{"compound": "rhombohedral CeEu3O6", "space_group": "R-3", "method": "r2SCAN", "hull distance [meV/atom]": 2, "cohesive energy [eV atom⁻¹]": 6.12, "density of states at the Fermi level [per eV per atom]": 1.13, "bare electronic specific heat coefficient γ [mJ/(mol K²)]": 26.6, "calculated density [g/cm3]": 6.94}
{"compound": "monoclinic Cr2Rh6Pt", "space_group": "C2/m", "method": "r2SCAN", "hull distance [meV/atom]": 46, "cohesive energy [eV atom⁻¹]": 5.16, "density of states at the Fermi level [per eV per atom]": 1.05, "bare electronic specific heat coefficient γ [mJ/(mol K²)]": 22.23, "calculated density [g/cm3]": 12.27, "SOC-corrected formation energy [eV atom⁻¹]": -0.129}